PBEsol+DMFT predicts that the Hf4ZrCo5(110) surface (No. 123) (6.6 Å film) has an electronic specific-heat coefficient γ of 22.55 mJ/(mol K²).
r2SCAN gives La8Co3 (No. 148) a convex hull distance ΔE_hull of 94 meV per atom, a cohesive energy Ec of 4.11 eV atom⁻¹, an electronic density of states at the Fermi level N(EF) of 0.91 per eV per atom, a bare Sommerfeld coefficient of 23.5 mJ/(mol K²) and a mass per unit volume of 6.35 g/cm³.
r2SCAN+rVV10 gives Ta4MoSe10 (No. 8) a cohesive energy Ec of 5.33 eV atom⁻¹, an electronic density of states at the Fermi level N(EF) of 0.20 per eV per atom, a bare Sommerfeld coefficient of 7.2 mJ/(mol K²), a mass per unit volume of 8.14 g/cm³ and a formation energy with SOC of -0.902 eV atom⁻¹.
r2SCAN gives Y6As3P2Te (No. 12) a convex hull distance ΔE_hull of 22 meV per atom, a cohesive energy Ec of 5.35 eV atom⁻¹, an electronic density of states at the Fermi level N(EF) of 0.17 per eV per atom, a bare Sommerfeld coefficient of 4.8 mJ/(mol K²), a mass per unit volume of 5.29 g/cm³ and a formation energy with SOC of -1.813 eV atom⁻¹.
PBEsol+DMFT predicts that cubic perovskite BaNbO3 (-2% biaxial strain in the (110) plane) has an electronic specific-heat coefficient γ of 4.270 mJ/(mol K²).
r2SCAN predicts that SrZn2Ga2 (No. 139) has a convex hull distance ΔE_hull of 0.0 meV per atom, a cohesive energy Ec of 2.50 eV atom⁻¹, an electronic density of states at the Fermi level N(EF) of 0.31 per eV per atom, a bare Sommerfeld coefficient of 3.60 mJ/(mol K²) and a mass per unit volume of 5.91 g/cm³.
r2SCAN predicts that Pt3ZnB (No. 12) has a convex hull distance ΔE_hull of 36 meV per atom, a cohesive energy Ec of 5.33 eV atom⁻¹, an electronic density of states at the Fermi level N(EF) of 0.29 per eV per atom, a bare Sommerfeld coefficient of 3.40 mJ/(mol K²), a mass per unit volume of 15.53 g/cm³ and a formation energy with SOC of -0.357 eV atom⁻¹.
r2SCAN+U gives V4O7F5 (No. 1) a 50 K vibrational entropy of 16 J/(mol K), a 100 K vibrational entropy of 67 J/(mol K), a 200 K vibrational entropy of 192 J/(mol K), a 298 K vibrational entropy of 301 J/(mol K), a 600 K vibrational entropy of 534 J/(mol K) and a 1000 K vibrational entropy of 726 J/(mol K).
r2SCAN gives LiAc2RhO6 (No. 12) a convex hull distance ΔE_hull of 0.0 meV per atom, a cohesive energy Ec of 5.66 eV atom⁻¹, an electronic density of states at the Fermi level N(EF) of 0.34 per eV per atom, a bare Sommerfeld coefficient of 8.1 mJ/(mol K²), a mass per unit volume of 8.78 g/cm³ and a formation energy with SOC of -2.546 eV atom⁻¹.
r2SCAN gives ZrRh3B (No. 221) a 50 K vibrational entropy of 14.0 J/(mol K), a 100 K vibrational entropy of 52.0 J/(mol K), a 200 K vibrational entropy of 111.0 J/(mol K), a 298 K vibrational entropy of 152.5 J/(mol K), a 600 K vibrational entropy of 232.5 J/(mol K) and a 1000 K vibrational entropy of 294.5 J/(mol K).
r2SCAN predicts that Sc3CuAl2 (No. 123) has a convex hull distance ΔE_hull of 27 meV per atom, a cohesive energy Ec of 4.27 eV atom⁻¹, an electronic density of states at the Fermi level N(EF) of 0.57 per eV per atom, a bare Sommerfeld coefficient of 8.04 mJ/(mol K²) and a mass per unit volume of 3.76 g/cm³.
r2SCAN gives NiAl8 (No. 139) a convex hull distance ΔE_hull of 84 meV per atom, a cohesive energy Ec of 3.81 eV atom⁻¹, an electronic density of states at the Fermi level N(EF) of 0.41 per eV per atom, a bare Sommerfeld coefficient of 8.73 mJ/(mol K²) and a mass per unit volume of 3.37 g/cm³.
r2SCAN predicts that Sc3Co (No. 71) has a convex hull distance ΔE_hull of 35 meV per atom, a cohesive energy Ec of 4.31 eV atom⁻¹, an electronic density of states at the Fermi level N(EF) of 0.90 per eV per atom, a bare Sommerfeld coefficient of 8.48 mJ/(mol K²) and a mass per unit volume of 4.03 g/cm³.
r2SCAN predicts that Sc5Pd6Zn (Immm) has a convex hull distance ΔE_hull of 23 meV per atom, a cohesive energy Ec of 4.70 eV atom⁻¹, an electronic density of states at the Fermi level N(EF) of 0.52 per eV per atom, a bare Sommerfeld coefficient of 14.9 mJ/(mol K²) and a mass per unit volume of 7.47 g/cm³.
r2SCAN predicts that Li2PaGeSe4 (No. 10) has a convex hull distance ΔE_hull of 84 meV per atom, a cohesive energy Ec of 4.12 eV atom⁻¹, an electronic density of states at the Fermi level N(EF) of 0.17 per eV per atom, a bare Sommerfeld coefficient of 3.20 mJ/(mol K²), a mass per unit volume of 5.75 g/cm³ and a formation energy with SOC of -1.181 eV atom⁻¹.
r2SCAN+rVV10, harmonic gives Ca4YScN4 (No. 164) (at: M) an upper edge divided by lower edge of the lowest-frequency gap in the r2SCAN phonon spectrum (set to 1 without a gap) of 1, a r2SCAN ZPE of 52.5 meV per atom, a r2SCAN phonon entropy Sph(298 K) of 227 J/(mol K) and an ω_min(M) (r²SCAN, negative if imaginary) of 49 cm-1.